First-principles data

- β-trisilicon tetranitride, silicon monovacancy (VSi): HSE (remark: v_Si(-4) may not be converged; v_Si can rearrange into a lower defect) transition level above valence band (-3/-4) 3.39 eV, transition level below conduction band (-3/-4) 2.39 eV
- Ba2ScSbO6 [Fm-3m], N on O's site: HSE transition level above valence band (+1/0) 1.24 eV, transition level below conduction band (+1/0) 4.11 eV, transition level above valence band (0/-1) 2.13 eV, transition level below conduction band (0/-1) 3.21 eV
- ordered Mg0.5Zn0.5O [No. 166], interstitial oxygen (O(i)): HSE transition level above valence band (+1/0) 0.25 eV, transition level below conduction band (+1/0) 4.22 eV, transition level above valence band (0/-2) 3.86 eV, transition level below conduction band (0/-2) 0.60 eV
- Zn4P6N12S [No. 217], nitrogen monovacancy (VN): HSE (remark: further charges may be stable) transition level above valence band (-2/-3) 5.80 eV, transition level below conduction band (-2/-3) 0.02 eV